First-principles data

| compound | space group | method | result |
|---|---|---|---|
| La3Ni7Ag2 | R-3m | r²SCAN | Ni–Ni nearest-neighbor distance 2.51 Å; minimum Ni–Ag interatomic distance 2.65 Å; minimum La–Ni interatomic distance 2.91 Å; minimum La–Ag interatomic distance 3.00 Å |
| TcOsLi4O6 | No. 5 | r²SCAN | minimum Li–O interatomic distance 1.98 Å; minimum Os–O interatomic distance 2.00 Å; minimum Tc–O interatomic distance 2.00 Å |
| Ag2Mg3Ba | No. 191 | r²SCAN | minimum Mg–Ag interatomic distance 2.90 Å; minimum Ba–Ag interatomic distance 3.45 Å |
| Ni2TaIn | P4/mmm | r²SCAN | minimum Ni–Ta interatomic distance 2.58 Å; minimum Ni–In interatomic distance 2.81 Å |
| VUCsBr6 | No. 149 | r2SCAN+U+rVV10 | minimum V–Br interatomic distance 2.67 Å; minimum U–Br interatomic distance 2.91 Å; minimum Cs–Br interatomic distance 3.56 Å |
| HfCoSr2O6 | No. 225 | r2SCAN+U | minimum Co–O interatomic distance 1.87 Å; minimum Hf–O interatomic distance 2.05 Å; minimum Sr–O interatomic distance 2.77 Å |
| CaC2O4N4H6 | No. 14 | r2SCAN+rVV10 | minimum N–H interatomic distance 1.02 Å; minimum C–O interatomic distance 1.26 Å; minimum Ca–O interatomic distance 2.24 Å |
| VInFeF6 | No. 5 | r2SCAN+U | minimum V–F interatomic distance 1.92 Å; minimum Fe–F interatomic distance 2.02 Å; minimum In–F interatomic distance 2.73 Å |
| C14H20N2O2S | No. 4 | r2SCAN+rVV10 | minimum H–N interatomic distance 1.02 Å; minimum C–H interatomic distance 1.08 Å; C–C nearest-neighbor distance 1.38 Å; minimum O–S interatomic distance 1.44 Å |
| RhCr5 | No. 123 | r²SCAN | Cr–Cr nearest-neighbor distance 2.54 Å; minimum Cr–Rh interatomic distance 2.63 Å |
| Ag5Au7 | C2/m | r²SCAN | Ag–Ag nearest-neighbor distance 2.89 Å; minimum Ag–Au interatomic distance 2.89 Å; Au–Au nearest-neighbor distance 2.90 Å |
| WTmSr2O6 | No. 12 | r2SCAN+U | minimum W–O interatomic distance 1.92 Å; minimum Tm–O interatomic distance 2.18 Å; minimum Sr–O interatomic distance 2.54 Å |